{"formula": "a-La40O60", "case": "lithium interstitial (Li_i)", "xc": "DFT-HSE06", "remark": "this method failed its lab check; a learned potential made the glass", "standard deviation over sites of the +1/0 transition level above the valence band edge [eV]": 0.20}